Simulation summary

Calculations on BaMgO₂ (#129) with r²SCAN0 yield a unit cell volume (Z = 2) of 118.5 Å³ and a volume per atom of 14.82 Å³.
Calculations on SnPbGe2CSi3 (Pm) with MACE-MPA-0 (machine-learned potential) (remark: doubtful: it relaxed to a cell whose proportions differ from the given one's by over 8%) yield a conventional cell volume of 176.2 Å³ and a number of atoms in the cell of 8.
Calculations on HfPdNiAl (#216) with r²SCAN yield a cell volume V (16 atoms) of 241.9 Å³.
With GGA-PBE, we obtain for Tl₂TiCl₆ (#225) a conventional cell volume (36 atoms) of 1023 Å³ and a volume per atom of 28.41 Å³.
With GGA-PBEsol, we obtain for TaAs (#216) a unit cell volume of 189.1 Å³, a number of formula units Z of 4 and a volume per atom of 23.64 Å³.
With rev-vdW-DF2, we obtain for Mg₂TeCl₂ (#12) a cell volume V (Z = 2) of 242.9 Å³.
Calculations on HfTi₂IrAu₂Al₃ (#38) with GGA-PBEsol yield a unit cell volume of 300.1 Å³, a number of atoms in the cell of 18 and a volume per atom of 16.67 Å³.
Calculations on Sc3InS6 (I41/amd) with r²SCAN+rVV10 yield a cell volume V of 1817 Å³, a number of atoms in the cell of 80 and a volume per atom of 22.71 Å³.
Calculations on MgNiP (Pnma) with r²SCAN yield a volume of the conventional unit cell (Z = 4) of 161.2 Å³.
Calculations on PbUTaS₆ (#163) with r²SCAN+rVV10 yield a cell volume V (Z = 2) of 453.1 Å³.
With PET-OMAD-S (machine-learned potential), we obtain for CsK₂Bi (#225) a unit cell volume of 655.7 Å³, a number of formula units Z of 4 and a volume per atom of 40.98 Å³.
Calculations on SbTe₂F₆ (#2) with HSE06+D3 yield a unit-cell volume of 337.1 Å³, a number of atoms in the cell of 18 and a volume per atom of 18.73 Å³.
With r²SCAN, we obtain for YHfRu₂ (#123) a cell volume V of 72.44 Å³, a number of atoms in the cell of 4 and a volume per atom of 18.11 Å³.
Calculations on D023 TiAl₃ (#139) with GGA-PBE yield a cell volume of 253.3 Å³ and a number of formula units Z of 4.
Calculations on Li2PtH4 (I4/mmm) with HSE yield a conventional cell volume of 131.5 Å³ and a number of formula units Z of 2.
Calculations on rock-salt CaTe (#225) with PET-OMAD-S (machine-learned potential) yield a cell volume V of 249.0 Å³ and a number of atoms in the cell of 8.
Calculations on CdVI₄ (#8) with GGA-PBEsol yield a unit cell volume (36 atoms) of 1429 Å³.
Calculations on CaLa₃Co₂O₈ (#8) with r²SCAN+U yield a volume of the unit cell (Z = 2) of 370.2 Å³.
Calculations on LiTi₄Si₄ (#6) with r²SCAN yield a cell volume of 132.1 Å³, a number of formula units Z of 1 and a volume per atom of 14.68 Å³.
With SCAN+rVV10, we obtain for Be₈HfTa₃ (#69) a unit-cell volume of 555.4 Å³ and a number of formula units Z of 4.
With HSE, we obtain for PdCu (#12) a unit cell volume of 108.3 Å³ and a number of atoms in the cell of 8.
Calculations on ZrPt (#221) with GGA-PBE yield a unit cell volume of 37.76 Å³ and a number of atoms in the cell of 2.
Calculations on β-B₆O with r²SCAN yield a volume of the conventional unit cell (Z = 8) of 409.4 Å³.
With SCAN+rVV10, we obtain for Ba₂Li₃Ge (#166) (remark: doubtful: it relaxed to a cell whose proportions differ from the given one's by over 8%) a unit cell volume (hexagonal axes) of 516.6 Å³ and a number of atoms in the cell of 18.
With r²SCAN, we obtain for Hf4GaPb (I422) a conventional cell volume of 255.5 Å³ and a number of atoms in the cell of 12.
With r²SCAN, we obtain for Na2CuAsTe4 (I-42m) a cell volume (16 atoms) of 536.2 Å³.
Calculations on Mg₃Zn₃S₂Se₂Te₂ (#1) with LDA yield a volume of the conventional unit cell (Z = 1) of 293.5 Å³.
With r²SCAN, we obtain for SrLa12Sn2TcO24 (R-3) a cell volume V (hexagonal axes) of 2082 Å³ and a number of formula units Z of 3.
Calculations on VSe₄ (#15) with r²SCAN+D3(BJ) yield a unit-cell volume of 946.7 Å³ and a number of atoms in the cell of 40.
With r²SCAN+rVV10, we obtain for KNaSbAsF₁₀ (#1) a volume of the unit cell of 425.0 Å³, a number of atoms in the cell of 28 and a volume per atom of 15.18 Å³.
Calculations on Bi₂Cu₂O₅ (#15) with r²SCAN+rVV10 yield a volume of the unit cell (Z = 4) of 481.0 Å³.
With GGA-PBE, we obtain for CoTeS₈ (#1) a cell volume V (20 atoms) of 558.0 Å³ and a volume per atom of 27.90 Å³.